La2OSe2 (Ibam) by DFT (r2SCAN) → K/G 2.55, longitudinal elastic wave velocity (vl) 4.28 km s⁻¹, S-wave velocity VS 2.17 km s⁻¹, mean acoustic wave velocity 2.44 km s⁻¹, θD 250 K, κL,min 0.57 W m-1 K-1
Fe1 Mn1 Si2 Zr1 (I4̄m2, No. 119) by DFT (r2SCAN) (remark: metallic, and in good metals electrons carry most of the heat) → K/G 1.70, longitudinal elastic wave velocity (vl) 6.38 km s⁻¹, S-wave velocity VS 3.66 km s⁻¹, mean acoustic wave velocity 4.07 km s⁻¹, θD 498 K, κL,min 1.3 W m-1 K-1
Pt2 Sb3 Sn1 (Pm, No. 6) by DFT (r2SCAN) (remark: metallic, and in good metals electrons carry most of the heat) → K/G 2.14, longitudinal elastic wave velocity (vl) 4.17 km s⁻¹, S-wave velocity VS 2.24 km s⁻¹, mean acoustic wave velocity 2.50 km s⁻¹, θD 259 K, κL,min 0.58 W m-1 K-1
Na1 Pr1 Se2 (R3̄m, No. 166) by r2SCAN+rVV10 → K/G 1.55, longitudinal elastic wave velocity (vl) 3.90 km s⁻¹, S-wave velocity VS 2.30 km s⁻¹, mean acoustic wave velocity 2.55 km s⁻¹, θD 252 K, κL,min 0.52 W m-1 K-1
Cs1 Hg2 Se4 Tl1 (I222, No. 23) by r2SCAN+rVV10 → K/G 2.06, longitudinal elastic wave velocity (vl) 2.15 km s⁻¹, S-wave velocity VS 1.17 km s⁻¹, mean acoustic wave velocity 1.30 km s⁻¹, θD 120 K, κL,min 0.24 W m-1 K-1
BaMg5 (P6/mmm) by DFT (r2SCAN) (remark: metallic, and in good metals electrons carry most of the heat) → K/G 1.46, longitudinal elastic wave velocity (vl) 4.77 km s⁻¹, S-wave velocity VS 2.85 km s⁻¹, mean acoustic wave velocity 3.16 km s⁻¹, θD 305 K, κL,min 0.61 W m-1 K-1
Bi1 La6 Mg23 (Fm3̄m, No. 225) by DFT (r2SCAN) (remark: metallic, and in good metals electrons carry most of the heat) → K/G 1.71, longitudinal elastic wave velocity (vl) 4.59 km s⁻¹, S-wave velocity VS 2.63 km s⁻¹, mean acoustic wave velocity 2.92 km s⁻¹, θD 291 K, κL,min 0.61 W m-1 K-1
Li2MgIr (P-43m) by DFT (r2SCAN) (remark: metallic, and in good metals electrons carry most of the heat) → K/G 2.17, longitudinal elastic wave velocity (vl) 4.04 km s⁻¹, S-wave velocity VS 2.16 km s⁻¹, mean acoustic wave velocity 2.41 km s⁻¹, θD 294 K, κL,min 0.78 W m-1 K-1